Computed values

Calculations on the (110) surface of IrNiSi (space group F-43m) (3.8 Å film) with v2-sregTM yield a work function of 5.22 eV.

With DFT (r2SCAN), we obtain for LaMgNiSn2 (space group P4/nmm) a colour CIELAB (L*) of 76, a colour CIELAB (a*) of 1, a colour CIELAB (b*) of 5 and a colour CIELAB (C*) of 5.

With r2SCAN+U, we obtain for Ni2AgF6 (space group No. 2) an elastic constant (C24) of -0.6 GPa, an elastic constant (C25) of 3.0 GPa, an elastic constant (C26) of 0.3 GPa, an elastic constant (C34) of -3.4 GPa, an elastic constant (C35) of 1.0 GPa and an elastic constant (C36) of -0.1 GPa.

With r2SCAN+rVV10, we obtain for Sr8P5Te (space group I-4) an electrons per atom (filled shells, P 3p) of 4.9, a band centre from the Fermi level (filled shells, P 3p) of -0.79 eV, an electrons per atom (filled shells, Te 5s) of 1.8, a band centre from the Fermi level (filled shells, Te 5s) of -10.60 eV, an electrons per atom (filled shells, Te 5p) of 5.3 and a band centre from the Fermi level (filled shells, Te 5p) of -2.31 eV.

Calculations on Sn2CdPbTe4 (space group No. 74) with DFT (PBEsol) yield a volume of 30.4 Å³/atom.

With hybrid DFT (HSE06), we obtain for W2SiGe (space group No. 10) (keeping the Ti2SiGe lattice) a density of states within about 0.2 eV of the Fermi level of 0.661 states/eV per atom and a mean Fermi velocity of 5.332 10⁵ m/s.

Calculations on PtGe (space group P63/mmc) with DFT (PBEsol) yield a density of states within about 0.2 eV of the Fermi level of 0.426 states/eV per atom and a mean Fermi velocity of 8.591 10⁵ m/s.

Calculations on La3Mg3Al8 (space group Immm) with DFT (r2SCAN) yield an elastic constant (C44) of 51.2 GPa, an elastic constant (C55) of 50.2 GPa and an elastic constant (C66) of 62.8 GPa.

Calculations on C6H10N4O8S2Zn (space group No. 2) with r2SCAN+rVV10 yield a mean Bader charge (Zn) of 1.42 e, a mean Bader charge (C) of 0.28 e, a mean Bader charge (O) of -1.37 e, a mean Bader charge (N) of -0.83 e, a mean Bader charge (H) of 0.43 e and a mean Bader charge (S) of 3.45 e.

Calculations on conduction electrons in Lu2O3 (space group No. 167) with r2SCAN+SOC yield a Seebeck coefficient at 600 K (doping 1e+18 per cm³) of -471 μV/K, a Seebeck coefficient at 600 K (doping 1e+19 per cm³) of -277 μV/K and a Seebeck coefficient at 600 K (doping 1e+20 per cm³) of -109 μV/K.

With r2SCAN+rVV10, we obtain for La2CaO2 (space group No. 139) an interband ε2 (3 eV) of 1.6 and an interband ε2 (5 eV) of 2.7.

With DFT (r2SCAN), we obtain for Ti3La2O9 (space group No. 12) a hole mass (at 10° from the normal to the ab plane) of 1.6 m_e, a hole mass (at 10° from a) of 2.5 m_e and a hole mass (along b) of 2.5 m_e.